Q: What does r2SCAN meta-GGA give for monoclinic ZnAs$_{2}$?
A: The unit cell volume is 558.0 Å³ and the number of formula units Z is 8.

Q: What does r²SCAN+SOC give for SrAg3 (space group R-3m)?
A: The unit cell volume (hexagonal axes, 12 atoms) is 300.4 Å³.